Crystal & Symmetry & Case & Method & Remark & Result \\
\hline
MgHg4Te5 (magnesium mercury telluride) & I-4m2 & - & Boltzmann equation in r²SCAN+rVV10 & - & average frequency-normalised phonon linewidth at 300 K (Boltzmann transport, r2SCAN) 9.79 % \\
Mn3SnN antiperovskite & - & dilute oxygen at the nitrogen position (O(N)) & r2SCAN meta-GGA & - & solution energy E_sol at solute saturation 1.08 eV; volume difference relative to the pure host 8.5 Å³ per solute atom \\
BaMnGe2S6 & C2/c & - & r2SCAN meta-GGA & - & bulk modulus divided by modulus of rigidity 1.93; longitudinal elastic wave velocity (vl) 4.60 km s⁻¹; vt 2.55 km s⁻¹; mean sound speed 2.84 km s⁻¹; Debye temperature θD 294 K; κL,min 0.65 W/(m·K) \\
amorphous LaAlO3 & - & W on Al's site & HSE06 hybrid DFT & this method missed its lab check; a learned potential made the glass & std. dev. over sites, vertical level vs. VBM, +3 → +2 0.05 eV; std. dev. over sites, vertical level vs. VBM, +2 → +3 0.38 eV; std. dev. over sites, vertical level vs. VBM, +2 → +1 0.35 eV; std. dev. over sites, vertical level vs. VBM, +1 → +2 0.67 eV; std. dev. over sites, vertical level vs. VBM, +1 → 0 0.32 eV; std. dev. over sites, vertical level vs. VBM, 0 → +1 0.56 eV \\
InRh5S8 (indium rhodium sulfide) & F-43m & - & r2SCAN meta-GGA & - & CIELAB lightness L* 70; CIE a* 3; CIELAB b* (+ yellow, − blue) 1; CIE 1976 a,b chroma 3 \\
α-In2Se3 monolayer (tetrahedral In down)/Ti2CCl2 interface & - & - & r²SCAN+rVV10 & - & work of separation without relaxation 0.220 J/m2; monolayer–substrate separation 3.447 Å; contact work function 4.643 eV; sheet-induced vacuum level shift 1.413 eV \\
amorphous hafnium lanthanum aluminum oxide (Hf0.56La0.23Al0.21O1.78) & - & - & r²SCAN+rVV10 & a learned potential made the glass & gravimetric density 7.610 g/cm3; Young's modulus 129.092 GPa; ⟨CN_cation⟩ 6.152; mean bond length 2.167 Å; E_form -3.660 eV/atom \\
intermetallic CaAlSn & Pnma & - & r2SCAN meta-GGA & - & Im ε_inter at ħω = 3 eV 17; Im ε_inter at ħω = 5 eV 5.5 \\
CsBiZnTe3 & Cmcm & at 300 K & r²SCAN+rVV10 & - & median phonon mean free path for heat conduction 11 nm; κ-weighted median phonon speed 1.2 km s⁻¹; median relaxation time of heat-carrying phonons 9.1 ps \\
Sm(OH)2Cl & Pnma & - & r2SCAN meta-GGA & - & electron density-of-states effective mass 1.0 mₑ; Nc at 300 K 2.6e+19 cm⁻³; energy offset of the second conduction band from the first 0.28 eV; effective mass of a hole (m*h) 1.9 mₑ; effective hole mass for density of states calculations 2.3 mₑ; Nv at 300 K 8.7e+19 cm⁻³ \\
intermetallic Ca2AlSn & P2_1/m & - & r2SCAN meta-GGA & - & (ρλ)_max (worst transport axis) 70.8 ×10⁻¹⁶ Ω m² \\
La3InS6 & R3 & - & r2SCAN meta-GGA & - & min. optical phonon freq. at Γ (imag. as negative) 70.79 cm^-1; average high-frequency dielectric constant 6.029; orientationally averaged refractive index in the long-wavelength limit 2.455; birefringence Δn (ne − no) -0.055 \\